First-principles data

When Al3GaP4 (Amm2, No. 38) is calculated with PBEsol+D3(BJ), the formation energy referenced to the P42/mnm phases of AlP and GaP is 2.669 meV atom⁻¹.